DFT results

Within HSE06 hybrid DFT, Be2SiTe4 (I-4, tetragonal) is found to have a computed smallest direct gap of 1.84 eV.
Within r2SCAN meta-GGA, Mn2Co (Cmcm, orthorhombic) is found to have a maximum spin moment within an atomic sphere of 3.33 μB.
the (102) Ba2P7I surface (P2_1/m, monoclinic) was studied in r2SCAN meta-GGA, where its γ_surf equals 0.25 J/m².
Ag3Cu5 (P2/m, monoclinic) ((001)-plane biaxial strain: +1.5%) was studied in PET-OMat-S (machine-learned potential), where its cell volume per atom equals 14.3 Å^3/atom.
Within rVV10, Cu2ZrS3 (P2_1/m, monoclinic) is found to have an electron effective mass m* of 0.74 m₀.
Within HSE06 hybrid DFT, ZnSO4 (Pnma) is found to have a computed band gap of 6.24 eV.
CaPd2As2 (I4/mmm, tetragonal) was studied in r2SCAN meta-GGA, where its unscreened Drude plasma frequency ħω_p equals 4.95 eV, its lowest bare plasma energy over all polarisations equals 4.40 eV, its energy of the lowest plasmon mode equals 13.97 eV, its plasmonic quality factor −ε1/ε2 at 633 nm equals 0.05 and its solar absorptance of an opaque sample equals 48 %.
CdCrF6 (R-3) was studied in r²SCAN+U, where its chromium site moment equals 1.64 μB.